formula & symmetry & theory & remark & result & measured \\
\hline
MgRhGe & P4/nmm & DFT-r2SCAN & - & energy above hull 32 meV/atom; cohesive energy 4.25 eV/atom; states at Fermi level 0.40 per eV per atom; unenhanced Sommerfeld coefficient 2.82 mJ/(mol K²); density 6.53 g/cm³ & - \\
Mg$_{4}$RhPdSi$_{2}$ & P-6m2 & DFT-r2SCAN & - & energy above hull 9 meV/atom; cohesive energy 3.74 eV/atom; states at Fermi level 0.17 per eV per atom; unenhanced Sommerfeld coefficient 3.20 mJ/(mol K²); density 4.47 g/cm³ & - \\
rock salt thulium monophosphide (TmP) & - & DFT-r2SCAN & - & energy above hull 0.0 meV/atom; states at Fermi level 0.08 per eV per atom; unenhanced Sommerfeld coefficient 0.36 mJ/(mol K²); density 7.66 g/cm³ & density 7.669 g/cm³ (X-ray) \\
LaNi$_{2}$Al & Pmma & DFT-r2SCAN & - & energy above hull 53 meV/atom; cohesive energy 4.65 eV/atom; states at Fermi level 0.46 per eV per atom; unenhanced Sommerfeld coefficient 4.36 mJ/(mol K²); density 6.56 g/cm³ & - \\
Y2CuGa3 & Pmm2 & DFT-r2SCAN & - & energy above hull 10 meV/atom; cohesive energy 4.11 eV/atom; states at Fermi level 0.51 per eV per atom; unenhanced Sommerfeld coefficient 7.26 mJ/(mol K²); density 6.30 g/cm³ & - \\
Mg$_{4}$IrPt$_{2}$ & R-3m & DFT-r2SCAN & - & energy above hull 80 meV/atom; cohesive energy 4.24 eV/atom; states at Fermi level 0.25 per eV per atom; unenhanced Sommerfeld coefficient 4.20 mJ/(mol K²); density 9.41 g/cm³; formation energy with spin-orbit coupling -0.590 eV/atom & - \\
ScCoNiB2 & I-4m2 & DFT-r2SCAN & - & energy above hull 0.0 meV/atom; cohesive energy 5.75 eV/atom; states at Fermi level 0.36 per eV per atom; unenhanced Sommerfeld coefficient 4.25 mJ/(mol K²); density 6.09 g/cm³ & - \\
MnNi7Bi2As2 & I4/mmm & DFT-r2SCAN & - & energy above hull 96 meV/atom; cohesive energy 3.94 eV/atom; states at Fermi level 0.50 per eV per atom; unenhanced Sommerfeld coefficient 14.0 mJ/(mol K²); density 9.07 g/cm³; formation energy with spin-orbit coupling -0.082 eV/atom & - \\
Au$_{8}$In$_{2}$Ge & Immm & DFT-r2SCAN & - & energy above hull 59 meV/atom; cohesive energy 3.32 eV/atom; states at Fermi level 0.33 per eV per atom; unenhanced Sommerfeld coefficient 8.5 mJ/(mol K²); density 14.86 g/cm³; formation energy with spin-orbit coupling -0.045 eV/atom & - \\
Cr$_{3}$CAs & Cmcm & DFT-r2SCAN & - & energy above hull 57 meV/atom; cohesive energy 4.30 eV/atom; states at Fermi level 0.31 per eV per atom; unenhanced Sommerfeld coefficient 3.60 mJ/(mol K²); density 6.41 g/cm³ & - \\
HfNiPtCu & I-4m2 & DFT-r2SCAN & - & energy above hull 39 meV/atom; cohesive energy 5.80 eV/atom; states at Fermi level 0.36 per eV per atom; unenhanced Sommerfeld coefficient 3.40 mJ/(mol K²); density 14.37 g/cm³; formation energy with spin-orbit coupling -0.646 eV/atom & - \\
Ni4As & I4/m & DFT-r2SCAN & - & energy above hull 88 meV/atom; cohesive energy 4.36 eV/atom; states at Fermi level 0.90 per eV per atom; unenhanced Sommerfeld coefficient 10.65 mJ/(mol K²); density 9.34 g/cm³ & - \\
MgMo$_{6}$Te$_{6}$ & C2/m & r2SCAN+rVV10 & - & energy above hull 0.0 meV/atom; cohesive energy 4.42 eV/atom; states at Fermi level 0.16 per eV per atom; unenhanced Sommerfeld coefficient 4.8 mJ/(mol K²); density 6.91 g/cm³; formation energy with spin-orbit coupling -0.350 eV/atom & - \\
CaMg$_{5}$ & Cmmm & DFT-r2SCAN & - & energy above hull 57 meV/atom; cohesive energy 1.78 eV/atom; states at Fermi level 0.54 per eV per atom; unenhanced Sommerfeld coefficient 7.62 mJ/(mol K²); density 1.76 g/cm³ & - \\
HfAgZn & P4/nmm & DFT-r2SCAN & - & energy above hull 76 meV/atom; cohesive energy 3.67 eV/atom; states at Fermi level 0.44 per eV per atom; unenhanced Sommerfeld coefficient 3.15 mJ/(mol K²); density 10.97 g/cm³; formation energy with spin-orbit coupling -0.104 eV/atom & - \\
Nb$_{5}$S$_{2}$ & C2/c & DFT-r2SCAN & - & energy above hull 111 meV/atom; cohesive energy 6.02 eV/atom; states at Fermi level 0.68 per eV per atom; unenhanced Sommerfeld coefficient 11.13 mJ/(mol K²); density 7.64 g/cm³ & - \\
YbZnGaAl$_{2}$ & I4mm & DFT-r2SCAN & - & energy above hull 0.0 meV/atom; cohesive energy 3.15 eV/atom; states at Fermi level 0.35 per eV per atom; unenhanced Sommerfeld coefficient 4.15 mJ/(mol K²); density 6.47 g/cm³; formation energy with spin-orbit coupling -0.448 eV/atom & - \\
ZrTi$_{2}$Al & P4/mmm & DFT-r2SCAN & - & energy above hull 36 meV/atom; cohesive energy 4.93 eV/atom; states at Fermi level 0.55 per eV per atom; unenhanced Sommerfeld coefficient 5.20 mJ/(mol K²); density 4.86 g/cm³ & - \\
FeCoIr6 & P4/mmm & DFT-r2SCAN & - & energy above hull 43 meV/atom; cohesive energy 6.54 eV/atom; states at Fermi level 0.78 per eV per atom; unenhanced Sommerfeld coefficient 14.64 mJ/(mol K²); density 19.25 g/cm³; formation energy with spin-orbit coupling -0.032 eV/atom & - \\
Zr$_{2}$Ni$_{4}$GaSb & P-3m1 & DFT-r2SCAN & - & energy above hull 24 meV/atom; cohesive energy 5.02 eV/atom; states at Fermi level 0.55 per eV per atom; unenhanced Sommerfeld coefficient 10.32 mJ/(mol K²); density 8.35 g/cm³; formation energy with spin-orbit coupling -0.596 eV/atom & - \\
Zr$_{3}$IrZn$_{2}$ & P-3m1 & DFT-r2SCAN & - & energy above hull 86 meV/atom; cohesive energy 5.01 eV/atom; states at Fermi level 0.64 per eV per atom; unenhanced Sommerfeld coefficient 9.00 mJ/(mol K²); density 9.10 g/cm³; formation energy with spin-orbit coupling -0.485 eV/atom & - \\
WPd$_{2}$Pt$_{3}$ & Cmmm & DFT-r2SCAN & - & energy above hull 26 meV/atom; cohesive energy 5.73 eV/atom; states at Fermi level 0.59 per eV per atom; unenhanced Sommerfeld coefficient 8.34 mJ/(mol K²); density 18 g/cm³; formation energy with spin-orbit coupling -0.183 eV/atom & - \\
ScZrFeSi$_{2}$ & C2/m & DFT-r2SCAN & - & energy above hull 23 meV/atom; cohesive energy 5.49 eV/atom; states at Fermi level 0.49 per eV per atom; unenhanced Sommerfeld coefficient 5.70 mJ/(mol K²); density 5.01 g/cm³ & - \\
BaAu2Al3 & Cmcm & DFT-r2SCAN & - & energy above hull 86 meV/atom; cohesive energy 3.80 eV/atom; states at Fermi level 0.21 per eV per atom; unenhanced Sommerfeld coefficient 3.00 mJ/(mol K²); density 7.89 g/cm³; formation energy with spin-orbit coupling -0.547 eV/atom & - \\
Sc$_{2}$AgZn & Pmma & DFT-r2SCAN & - & energy above hull 2 meV/atom; cohesive energy 3.44 eV/atom; states at Fermi level 0.64 per eV per atom; unenhanced Sommerfeld coefficient 6.08 mJ/(mol K²); density 5.69 g/cm³ & - \\
YScMgAg & F-43m & DFT-r2SCAN & - & energy above hull 92 meV/atom; cohesive energy 3.30 eV/atom; states at Fermi level 0.90 per eV per atom; unenhanced Sommerfeld coefficient 8.48 mJ/(mol K²); density 4.70 g/cm³ & - \\
PrPdSn & Pnma & DFT-r2SCAN & 4f levels left out & energy above hull 0.0 meV/atom; states at Fermi level 0.65 per eV per atom; unenhanced Sommerfeld coefficient 4.59 mJ/(mol K²); density 8.48 g/cm³; formation energy with spin-orbit coupling -0.950 eV/atom & - \\
TaCr$_{2}$Si$_{6}$ & C222 & DFT-r2SCAN & - & energy above hull 89 meV/atom; cohesive energy 5.01 eV/atom; states at Fermi level 0.14 per eV per atom; unenhanced Sommerfeld coefficient 3.06 mJ/(mol K²); density 6.59 g/cm³; formation energy with spin-orbit coupling -0.241 eV/atom & - \\
Ca$_{3}$Cu$_{7}$Ag$_{2}$ & R-3m & DFT-r2SCAN & - & energy above hull 67 meV/atom; cohesive energy 3.37 eV/atom; states at Fermi level 0.34 per eV per atom; unenhanced Sommerfeld coefficient 9.6 mJ/(mol K²); density 6.38 g/cm³ & - \\
CuSbTe & C2/m & r2SCAN+rVV10 & - & energy above hull 100 meV/atom; cohesive energy 3.12 eV/atom; states at Fermi level 0.09 per eV per atom; unenhanced Sommerfeld coefficient 0.66 mJ/(mol K²); density 6.21 g/cm³; formation energy with spin-orbit coupling 0.032 eV/atom & - \\
MnPd$_{3}$Au$_{2}$ & Cmmm & DFT-r2SCAN & - & energy above hull 18 meV/atom; cohesive energy 4.03 eV/atom; states at Fermi level 0.26 per eV per atom; unenhanced Sommerfeld coefficient 3.60 mJ/(mol K²); density 13.51 g/cm³; formation energy with spin-orbit coupling -0.301 eV/atom & - \\
Ni$_{6}$Pt$_{2}$Sb & P-1 & DFT-r2SCAN & - & energy above hull 70 meV/atom; cohesive energy 4.72 eV/atom; states at Fermi level 0.99 per eV per atom; unenhanced Sommerfeld coefficient 21.06 mJ/(mol K²); density 12.62 g/cm³; formation energy with spin-orbit coupling -0.073 eV/atom & - \\